## Sc4FeZn (space group P4/mmm)
DFT (PBEsol) results
remark: without LO-TO splitting
highest-frequency Γ mode without LO–TO splitting: 286 cm-1

## kermesite (Sb2OS2) (space group P-1), oxygen vacancy defect (VO), site 2i at 0.07 0.91 0.07
HSE06 hybrid DFT results
remark: further charges may be stable
(2+/0) defect level above the top of the valence band: 1.84 eV
(2+/0) defect level below the bottom of the conduction band: 0.12 eV

## SrAg5Al7 (space group Cm), neutral aluminum vacancy defect (VAl) (next to 4 Ag, 9 Al and 1 Sr), 26-atom cell
DFT (PBEsol) results
DOS near E_F (about ±0.4 eV): 0.309 states/eV per atom

## C16H20MnN6O8 (space group P-1)
r2SCAN + spin-orbit coupling results
μ₀M_spin: 0.13 T

## Pd3SnSb2 (space group P21/m)
r2SCAN meta-GGA results
ε_2 at 3 eV excluding the intraband (Drude) term: 11
ε_2 at 5 eV excluding the intraband (Drude) term: 7.1

## ScB2C (space group Pbam)
r2SCAN meta-GGA results
mean net atomic charge of Sc from Bader analysis: 1.69 e
mean net atomic charge of B from Bader analysis: 0.43 e
mean net atomic charge of C from Bader analysis: -2.55 e

## FeRuIrAl (space group F-43m)
r2SCAN meta-GGA results
plasma frequency ω_p: 4.67 eV
root-mean-square Fermi velocity: 5.19 ×10⁵ m/s
interconnect figure of merit ρλ: 12.8 ×10⁻¹⁶ Ω m²
current spin polarisation P: 78 %

## a-GeAsTeSe (atomic ratio Ge:As:Te:Se = 10:13:23.9:53.1)
r2SCAN+D3 results
remark: a learned potential made the glass
calculated E_g excluding tail states: 1.443 eV

## Ru3Pt2Ni (space group P4/mmm)
r2SCAN meta-GGA results
lowest optical-branch frequency at the BZ center (negative for an imaginary mode): 87.69 cm-1

## Ca4ZnO5 (space group I4)
r2SCAN+rVV10 results
remark: doubtful: it includes the strain energy of another functional's geometry
E_f: -2.9 eV atom⁻¹

## Ti2NiGa2 (space group P4/mbm)
r2SCAN meta-GGA results
titanium 3d occupation number per atom: 2.9
E_F-referenced center of mass of the occupied Ti 3d partial DOS: -1.52 eV
nickel 3d occupation number per atom: 8.8
E_F-referenced center of mass of the occupied Ni 3d partial DOS: -1.93 eV
gallium 4s occupation number per atom: 1.2
E_F-referenced center of mass of the occupied Ga 4s partial DOS: -6.94 eV

## Sc3CuGa2 (space group P-3m1)
r2SCAN meta-GGA results
scandium 3d occupation number per atom: 1.9
E_F-referenced center of mass of the occupied Sc 3d partial DOS: -1.91 eV
copper 3d occupation number per atom: 9.7
E_F-referenced center of mass of the occupied Cu 3d partial DOS: -3.21 eV
gallium 4s occupation number per atom: 1.2
E_F-referenced center of mass of the occupied Ga 4s partial DOS: -6.69 eV